Simulation summary

With r2SCAN, we obtain for a (130)-oriented Ti2HfC surface [Cmmm, #65] an E_vac − EF of 4.24 eV. Calculations on the (0001) surface of Sc9Al3N2 [P-3m1] with r2SCAN yield an E_vac − EF of 3.84 eV. Calculations on the (001) surface of Sc4O [Cmce] (ending in half a plane of O over Sc) with r2SCAN yield an E_vac − EF of 3.72 eV. Calculations on a (10-10)-oriented Co6HfGe6 surface [P6/mmm, #191] (outermost layer half a layer of Ge, subsurface HfCo2Ge2) with r2SCAN yield an E_vac − EF of 4.65 eV. With HSE06, we obtain for a (100)-oriented RhIrW2 surface [I4/mmm, #139] (d_slab = 7.7 Å) an E_vac − EF of 4.77 eV. Calculations on a (221)-oriented Rh4Sc5Si10 surface [P4/mbm, #127] (outermost layer 2 Si, subsurface Sc) with r2SCAN yield an E_vac − EF of 4.01 eV. With r2SCAN, we obtain for a (100) surface slab of Ni3Pt4W2 (ca. 8 Å thick, in the ordered crystal's own setting, outermost Ni sites occupied by Co) (remark: doubtful) an E_vac − EF of 4.22 eV. Calculations on a (101) surface slab of Al4Rh5Zr (ca. 9 Å thick, in the ordered crystal's own setting, outermost Al sites occupied by Ga) with HSE06 yield an E_vac − EF of 3.71 eV. With rVV10, we obtain for a sheet of AuSb2S2 [P21/m] (1 layer) an E_vac − EF of 5.51 eV. With r2SCAN, we obtain for a (101)-oriented Cd2Au4Sr surface [I4/mmm, #139] (outermost layer half a layer of Sr, subsurface Cd) an E_vac − EF of 3.18 eV. Calculations on the (001) surface of TbWC2 [Pnma] (ending in C over W) with r2SCAN yield an E_vac − EF of 4.34 eV. With r2SCAN, we obtain for a (0001)-oriented Ru3H surface [P6_322, #182] an E_vac − EF of 5.06 eV. Calculations on a (0001)-oriented Sn6Nb6Y surface [P6/mmm, #191] (outermost layer half a layer of Sn, subsurface Sn) with r2SCAN yield an E_vac − EF of 4.99 eV. Calculations on a (103)-oriented Sn4RhMg surface [I4/mcm, #140] with RPBE yield an E_vac − EF of 3.85 eV. With r²SCAN+rVV10, we obtain for a (021)-oriented BiSnSm surface [Cmcm, #63] an E_vac − EF of 4.43 eV. Calculations on a (103)-oriented BiTb2O2 surface [I4/mmm, #139] (outermost layer O, subsurface Tb2Bi) with r2SCAN yield an E_vac − EF of 3.58 eV. With r2SCAN, we obtain for the (111) surface of SrAgGa6 [P4/mmm] an E_vac − EF of 3.89 eV. With r2SCAN, we obtain for a (011)-oriented V3La5O7Se6 surface [Pmmn, #59] (outermost layer OSe, subsurface La) an E_vac − EF of 3.96 eV. Calculations on a (001) surface slab of Co7Ti2 (t ≈ 12 Å, outermost Co atoms replaced with Ir) with PBEsol yield an E_vac − EF of 5.46 eV. Calculations on a (100)-oriented PdMnYSi2 surface [I-4m2, #119] (d_slab = 8.0 Å) with PBEsol (remark: doubtful) yield an E_vac − EF of 4.24 eV. With r²SCAN+D4, we obtain for the (010) surface of orthorhombic CoTe2 [Pnnm] an E_vac − EF of 4.64 eV. Calculations on a (10-10)-oriented Al2Ti6C surface [P-3m1, #164] with r2SCAN yield an E_vac − EF of 4.26 eV. Calculations on a (103)-oriented Al8Au4SrSi surface [P4mm, #99] (outermost layer half a layer of Al, subsurface Al and Au) with r2SCAN yield an E_vac − EF of 3.91 eV. With r²SCAN+rVV10, we obtain for a (001)-oriented Ta3Se2 surface [I4/mmm, #139] an E_vac − EF of 3.78 eV.